Simulation summary

orthorhombic Au3Rb2 in Immm
functional: r2SCAN+rVV10
min ω_opt(Γ): 51 cm-1
highest Γ-point phonon frequency without LO–TO splitting: 151 cm-1